DFT results

Within HSE, triclinic Ba3YTi2O8 (P-1) is found to have a sizes of the largest moments within atomic spheres (Ti) of 0.46 μB.
Within r2SCAN + spin-orbit coupling, cubic ScZrCoRu (F-43m) is found to have a magnetic anisotropy constant of -0.65 MJ/m³ and a magnetic anisotropy energy of -0.27 meV per magnetic atom.
Within r2SCAN+rVV10, Al0.5Si0.5O1.295N0.304 glass (remark: a learned potential made the glass; this method failed its lab check; its conductivities tend to be low) is found to have a Allen-Feldman thermal conductivity (600 K) of 1.43 W/(m K).
Within r2SCAN+U, monoclinic LiCoF4 (P21/c) is found to have a quadrupole coupling size (Co) of 151 MHz and a highest NQR line (Co) of 32.4 MHz.